compound; symmetry; case; theory; MLFF-predicted migration energy E_m for 3D diffusion of H_i [eV]
tetragonal Li4MoO5; I4; ion: H, by: interstitial, directions: 3; a learned potential (on structures that it relaxed and DFT didn't); 0.62